SrSn₃O₄ (space group #190) was studied in r²SCAN, where its largest electrons' part of the Pockels coefficient equals 0.74 pm/V.

Sr₂Bi₂O₅ (space group #46) was studied in r²SCAN, where its largest electrons' part of the Pockels coefficient equals 0.76 pm/V.